Computed values

Task: estimate the r2SCAN, harmonic result for Ti8Ga4N (P4/mmm).
Answer: frequency of the lowest-lying optic mode at the Brillouin-zone centre (r²SCAN, imaginary taken as negative) 105 cm-1, highest optical phonon frequency at the Gamma point calculated with r2SCAN without LO/TO splitting 679 cm-1, minimum r2SCAN phonon frequency at cell-doubling zone-boundary points (negative if imaginary) -58 cm-1, phonon ω_min (r2SCAN, negative if imaginary, else 0) -58 cm-1 and upper limit of the r2SCAN phonon spectrum 679 cm-1

Task: estimate the r2SCAN, harmonic result for thallium hexachlorostannate (Tl₂SnCl₆) (Fm3̄m, no. 225).
Answer: frequency of the lowest-lying optic mode at the Brillouin-zone centre (r²SCAN, imaginary taken as negative) -16 cm-1, highest optical phonon frequency at the Gamma point calculated with r2SCAN without LO/TO splitting 313 cm-1, minimum r2SCAN phonon frequency at cell-doubling zone-boundary points (negative if imaginary) -12 cm-1, phonon ω_min (r2SCAN, negative if imaginary, else 0) -16 cm-1 and upper limit of the r2SCAN phonon spectrum 330 cm-1